1. L12 PdNi3 (space group Pm-3m): DFT (PBEsol) bulk modulus B 219 GPa